formula	space group	theory	remark	result
Ca1 In5 N2	No. 164	r2SCAN+rVV10	-	cell volume V 319.4 Å³; number of atoms in the cell 16; volume per atom 19.96 Å³
Ag2 Al2 Au1 Ga4 Li3 O12	No. 63	DFT (r2SCAN)	-	unit cell volume (Z = 4) 967.7 Å³
TiNiSi-type MnCoSi	-	DFT (r2SCAN)	-	volume of the conventional unit cell (Z = 4) 144.1 Å³
C₁₀H₁₀F₆IN₂P	No. 12	HSE06+D3	-	volume of the conventional unit cell (60 atoms) 729.2 Å³
Fe1 Ga1 Mo1	No. 107	AM05	doubtful	unit cell volume (6 atoms) 76.65 Å³; volume per atom 12.78 Å³
perite (PbBiO₂Cl)	-	DFT (PBE)	-	cell volume (20 atoms) 411.0 Å³; volume per atom 20.55 Å³
Al3 Hg1 Li1 O12 Si3	No. 2	DFT (r2SCAN)	-	unit cell volume (Z = 2) 419.2 Å³; volume per atom 10.48 Å³
As1 Bi8 C20 In9 Pb3 Ti8 Zr28	No. 156	DFT (r2SCAN)	-	volume of the conventional unit cell 1426 Å³; number of formula units Z 1; volume per atom 18.52 Å³